With PBEsol, we obtain for BaGa<sub>5</sub> in P6/mmm a cell volume of 131.7 Å³, a number of formula units Z of 1 and a volume per atom of 21.96 Å³. With r²SCAN, we obtain for PtZnSi in F-43m a cell volume (Z = 4) of 195.5 Å³. With r²SCAN, we obtain for Zr<sub>3</sub>In<sub>2</sub>Al in P4/mmm a cell volume of 126.2 Å³, a number of formula units Z of 1 and a volume per atom of 21.04 Å³. With PET-OMat-S (machine-learned potential), we obtain for MgZn<sub>2</sub>Se<sub>3</sub> in I-4m2 a cell volume (Z = 2) of 296.5 Å³. Calculations on SnTiPtSe<sub>6</sub> in P312 with rev-vdW-DF2 yield a cell volume (Z = 1) of 214.2 Å³. Calculations on WC in P6<sub>3</sub>/mmc with revPBE yield a cell volume of 42.69 Å³ and a number of atoms in the cell of 4. With MACE-MPA-0 (machine-learned potential), we obtain for Ag₂Y₂SeSTe₂ in Cm a cell volume of 431.9 Å³ and a number of formula units Z of 2. Calculations on MgVAsO<sub>6</sub> in Cm with PBEsol yield a cell volume of 223.9 Å³ and a number of atoms in the cell of 18. With PBE, we obtain for Tm2Mg3S5 in R-3m a cell volume (hexagonal axes, Z = 3) of 564.0 Å³. With SCAN, we obtain for CsGeSb in P3m1 a cell volume (3 atoms) of 107.7 Å³. Calculations on Cu<sub>3</sub>TaSe<sub>2</sub>S<sub>2</sub> in Cmm2 with HSE06+D3 yield a cell volume (Z = 2) of 332.0 Å³. Calculations on YB<sub>6</sub> in Pm-3m with revPBE+D3 yield a cell volume (Z = 1) of 66.92 Å³. With optB88-vdW, we obtain for PdIn<sub>2</sub> in I4/mcm a cell volume (Z = 4) of 253.0 Å³. With r2SCAN+rVV10, we obtain for BaMg<sub>5</sub>Sb<sub>4</sub> in Pmmn a cell volume (Z = 2) of 596.2 Å³ and a volume per atom of 29.81 Å³. Calculations on hexagonal MnSb with r²SCAN yield a cell volume of 86.76 Å³ and a number of atoms in the cell of 4. With rev-vdW-DF2, we obtain for Hf<sub>3</sub>TiS<sub>2</sub>Se<sub>6</sub> in P3m1 a cell volume (12 atoms) of 280.0 Å³ and a volume per atom of 23.33 Å³.